DFT results

[r2SCAN] orthorhombic TiSi (space group Cmmm, no. 65): cell volume = 57.61 Å³, number of atoms in the cell = 4
[PET-OMat-S (machine-learned potential)] γ′-AlNi₃: volume of the conventional unit cell = 44.92 Å³, number of atoms in the cell = 4
[PET-OMat-S (machine-learned potential)] orthorhombic NiPt₅ (space group Cmmm, no. 65): unit cell volume = 178.7 Å³, number of atoms in the cell = 12
[HISS] monoclinic VMg₂O₃ (space group C2/m, no. 12): unit-cell volume = 113.5 Å³, number of formula units Z = 2
[PBE] hexagonal AuScGe (space group P6₃mc, no. 186): unit-cell volume = 113.9 Å³, number of formula units Z = 2, volume per atom = 18.98 Å³
[PET-MAD-S 1.6+D3(BJ) (machine-learned potential)] CdTeMoO6 (space group P-421m): cell volume = 249.0 Å³, number of atoms in the cell = 18, volume per atom = 13.84 Å³
[r2SCAN+D4] tetragonal GeS₂ (space group P4₂/nmc, no. 137): unit cell volume (6 atoms) = 134.1 Å³
[r2SCAN] monoclinic AlCoCe (space group C2/m, no. 12): conventional cell volume = 221.0 Å³, number of formula units Z = 4
[LDA] tetragonal IrCa₂H₅ (space group I4mm, no. 107): cell volume V (16 atoms) = 177.3 Å³
[PBE+D4] rocksalt RbI (space group Fm-3m, no. 225): unit cell volume (Z = 4) = 403.1 Å³
[r2SCAN] orthorhombic Ba₂Sr₃B₃O₉Cl (space group C222₁, no. 20): unit cell volume = 1133 Å³, number of formula units Z = 4
[r2SCAN] hexagonal CdYbLi (space group P-6m2, no. 187): conventional cell volume (Z = 3) = 225.3 Å³
[r2SCAN] orthorhombic CoTiSi₄ (space group Amm2, no. 38): unit cell volume = 154.4 Å³, number of formula units Z = 2
[PBEsol] orthorhombic AlNi₆Hf (space group Amm2, no. 38): unit cell volume (48 atoms) = 560.5 Å³, volume per atom = 11.68 Å³
[r2SCAN] tetragonal CdAs₂ (space group I4₁22, no. 98): volume of the conventional unit cell = 305.4 Å³, number of atoms in the cell = 12
[r2SCAN+rVV10] orthorhombic Mn₂SrOTe₂ (space group Pmmn, no. 59): volume of the unit cell (Z = 2) = 305.4 Å³